Calculated properties

We ran r²SCAN on Rb3KIn4Sb4H4 (R3m) and found that its m_e* is 0.09 m_0.
We ran r²SCAN with HSE06 band edges on Si on Al's site in GaAl2As3 (Cc) (site 4a at 0.0 0.25 0.5, in the growth that favours it most) (remark: further charges may be stable) and found that its formation energy at the VBM for charge state +1 is -0.62 eV and its formation energy at the VBM for charge state -1 is 3.44 eV.
We ran a dielectric-dependent hybrid with spin–orbit coupling on the KNbO3–AgTaO3 heterointerface, pseudomorphic on SrTiO3(001) (remark: this method failed a lab check: barrier for electrons) and found that its ΔE_c (AgTaO3 relative to KNbO3) is 0.872 eV.
We ran r²SCAN on BaPd4Bi2 (I4/mcm) and found that its Fermi-level density of states g(E_F) in the presence of SOC is 0.56 per eV per atom.
We ran r²SCAN on Nb5Ga (Cmmm) and found that its CIELAB lightness L* is 82, its a* coordinate in CIELAB color space is 0.00, its CIELAB b* (+ yellow, − blue) is 5 and its CIELAB chroma is 5.
We ran r²SCAN on the Cu-Zn-Ga compound Cu3Zn2Ga (Cmmm, #65) and found that its wavelength of the reflectance dip is 570 nm and its R_min at the reflectivity dip is 56 %.
We ran r²SCAN on Co2SbO6 (P-31m, #162) and found that its B_0 is 251 GPa.
When gamma-Nb4N3 is calculated with r²SCAN, the frequency of the lowest Γ-point optical mode (negative values denote imaginary frequencies) is 73.75 cm^-1.
We ran HSE on Ti2ZrMoSe3S5 (Cm, #8) and found that its N(E) within ~0.4 eV of E_F is 0.170 states/eV per atom, its near-E_F spin polarization is 78.52 % and its highest spin moment of any atom is 1.522 μB.
We ran r²SCAN on the Hf-Ni-Cu compound Hf3Ni2Cu3 (P-62m, #189) and found that its R at λ = 450 nm is 53 %, its R at λ = 550 nm is 49 %, its R at λ = 633 nm is 51 % and its R at λ = 650 nm is 53 %.
When the calcium lanthanum molybdenum oxide CaLa2MoO6 (P21/c, #14) is calculated with r²SCAN+U, the maximum spin moment within an atomic sphere is 1.10 μB and the min E(other magnetic orders) − min E(altermagnetic orders) is -1.5 meV per magnetic atom.
We ran r²SCAN+rVV10 shifted to the HSE06 gap on the cesium cerium silver sulfide Cs3Ce2AgS6 (C2/m, #12) and found that its refractive index approximately perpendicular to (001) at a wavelength of 589 nm is 2.48, its refractive index n_b at 589 nm is 3.28 and its 589 nm refractive index along an indicatrix axis inclined at 6° to a is 3.65.
We ran MGGAC on ordered MgSn0.5Ge0.5As2 (I-4, #82) (remark: doubtful) and found that its m_e* is 0.36 m_0.
We ran r²SCAN on KPr(SO4)2 (P-1) (at 300 K) and found that its lattice thermal conductivity along the a axis is 1.2 W m⁻¹ K⁻¹, its lattice thermal conductivity κ_l in the b direction is 1.4 W m⁻¹ K⁻¹ and its κ_ph ∥ c is 0.98 W m⁻¹ K⁻¹.
When the Sr-Ca-Mg compound SrCaMg (P4/nmm, #129) is calculated with r²SCAN, the ħω_p is 3.54 eV, the square root of the mean-square Fermi velocity is 4.34 ×10⁵ m/s, the bulk resistivity × electron mean free path is 18.1 ×10⁻¹⁶ Ω m², the minimum plasma frequency is 2.68 eV, the largest intraband plasma frequency is 3.90 eV and the electrical resistivity times electron mean free path (ρ·λ) for transport along the best axis is 15.1 ×10⁻¹⁶ Ω m².
When electrons in CaZnSi (P63/mmc) is calculated with r²SCAN with spin–orbit coupling (remark: The undoped crystal's own electrons and holes change the coefficient by 10 μV/K or more up to 10²¹ per cm³ at 300 K, up to 10²¹ at 600 K and up to 10²¹ at 900 K, and the second set's often at heavier doping and lower temperature too. Those values hang on the overlap, and on giving electrons and holes the same relaxation time. r2SCAN can close a real gap. HSE06 gives these bands no gap), the thermopower at 300 K for a doping level of 1e+18 cm⁻³ is -20 μV K⁻¹, the thermopower at 300 K for a doping level of 1e+19 cm⁻³ is -20 μV K⁻¹, the thermopower at 300 K for a doping level of 1e+20 cm⁻³ is -24 μV K⁻¹ and the thermopower at 300 K for a doping level of 1e+21 cm⁻³ is -40 μV K⁻¹.